DFT results

According to r2SCAN, a (100)-oriented surface of ordered GaSb0.25As0.75 (space group #215) has a specific surface energy of 0.85 J/m².
At the r²SCAN+D4 level, the (0001) surface of TaGe2P4 (space group R3m) shows a specific surface energy of 0.15 J/m².
According to r2SCAN, a (001)-oriented surface of Li2Pd3Be2 (space group #139) has a specific surface energy of 0.31 J/m².
According to r2SCAN, a (010)-oriented surface of Sr3AgHBrF3 (space group #44) has a specific surface energy of 0.55 J/m².
At the r2SCAN level, the (010) surface of Sr2Pd3P3 (space group Immm) (ending in Sr2Pd3P3 over Sr2Pd3P3) shows a specific surface energy of 1.19 J/m².
According to r2SCAN, a (110)-oriented surface of Zr4Si7 (space group #115) has a specific surface energy of 1.70 J/m².
At the r2SCAN level, a (103)-oriented surface of Cu2MgSiTe4 (space group #121) shows a specific surface energy of 0.42 J/m².
At the r²SCAN+rVV10 level, a (102)-oriented surface of NaInS2 (space group #122) shows a specific surface energy of 0.63 J/m².
At the r²SCAN+rVV10 level, the (10-10) surface of PtSn3Se4S4 (space group P-3m1) shows a specific surface energy of 0.62 J/m².
At the MEAM (force field) level, the (10-10) surface of V (space group Im-3m) (11.1 Å film) shows a specific surface energy of 2.66 J/m². Experimentally, V (bcc, Im-3m) has a mean surface energy of 2.5 J/m².
According to r²SCAN+rVV10, the (100) surface of Sr3AlAs3 (space group Cmce) (ending in 2 Sr over 2 As) has a specific surface energy of 0.59 J/m².
According to r²SCAN+D4, the (110) surface of S (space group Pa-3) has a specific surface energy of 0.14 J/m².